First-principles data

compound  space group  case  theory  remark  result
tetragonal PtScLa  P4/nmm  -  r2SCAN meta-GGA  -  N_5d(E_F) of La in states/(eV·La atom) 1.39; N_4f(E_F) of La in states/(eV·La atom) 0.098; N_3d(E_F) of Sc in states/(eV·Sc atom) 0.90; N_5d(E_F) of Pt in states/(eV·Pt atom) 0.16
orthorhombic Ag₃SrBa  Cmcm  -  r2SCAN meta-GGA  -  mass density 5.95 g/cc; decomposition energy ΔE_d (compound minus competing phases) 7 meV per atom; cohesion energy 2.77 eV/atom; DOS at the Fermi level 0.47 per eV per atom
orthorhombic Ga₃PtBa₄  Pmm2  -  r2SCAN meta-GGA  -  reflectance at 450 nm 43 %; reflectance at 550 nm 47 %; reflectance at 633 nm 48 %; reflectance at 650 nm 48 %
rhombohedral In₂Ni₃Se₂  R-3m  -  PET-OMAD-S (machine-learned potential)  -  lowest zone-center optical phonon frequency (negative if imaginary) 78.14 cm-1
orthorhombic FeNa₂S₂  Ibam  -  HSE06 hybrid DFT  -  theoretical E_g^dir 2.31 eV
trigonal Zr₃S₃Se₂Te  P3m1  biaxial ε_∥ = -2.4%, (0001) plane  r2SCAN+D3(BJ)  -  relative change in the (0001) interplanar spacing 1.220 %
monoclinic MoLaBO₆  P2₁  -  r2SCAN meta-GGA  -  effective hole mass parallel to b 1.9 m_e; effective mass of holes at 2° to the a-axis 10 m_e
tetragonal WCs₃H₈  I-42m  -  r2SCAN meta-GGA  -  ΔE_hull 0.0 meV per atom; cohesion energy 2.65 eV/atom; mass density 4.66 g/cc; spin-orbit-corrected formation energy per atom -0.250 eV/atom
NaNbSe2  P63/mmc  -  r2SCAN meta-GGA  -  band-gap shift per unit pressure 18.2 meV/GPa; theoretical ∂E_g/∂(ln V) -1.24 eV; theoretical slope of the minimum direct gap vs. ln(V/V_0) -2.51 eV; K 68.1 GPa
monoclinic InSb₃S₆  P2₁/m  -  HSE06 hybrid DFT  -  electronic dielectric constant 7.21; n 2.69; refractive index anisotropy (Δn) 0.564; normal-incidence reflectance below the band gap 0.209; electronic part of the polarisability (α_el) 44.5 Å³ per formula unit
orthorhombic AgSrBa  Pbca  -  r2SCAN meta-GGA  -  average volume per atom 43 Å³/atom
VHSe2  P63/mmc  -  r2SCAN+rVV10  -  energy barrier for interlayer sliding 2.68 meV Å⁻²; sliding barrier ΔE_slide (larger value if there are two inequivalent gaps) 2.68 meV Å⁻²
triclinic MgMnVP₂O₈F₂  P-1  -  r2SCAN+U  -  effective electron mass m*_e (∥ [1−1−1]) 5.0 m_e
triclinic C₁₂H₁₂AuClF₆N₃P  P-1  -  r2SCAN+rVV10  -  average volume per atom 10 Å³/atom
hexagonal Y₅Ge₃  P6₃/mcm  P at infinite dilution  r2SCAN meta-GGA  it replaces Ge; with a chemical potential of -2.47 eV for the replaced atom  heat of solution ΔH_sol from the pure element -3.34 eV
4M-yttrium fluoroselenide  -  Br atom occupying a Se lattice site, Wyck. 2e, frac. coords [0.16, 0.25, 0.99]  HSE06 hybrid DFT  further charges may be stable  (0/+) thermodynamic transition level above the valence band edge 2.98 eV; (0/+) thermodynamic transition level below the conduction band edge 0.07 eV